Simulation summary

RaAuOF in P4/nmm / r2SCAN meta-GGA / conventional cell volume (Z = 2) 147.2 Å³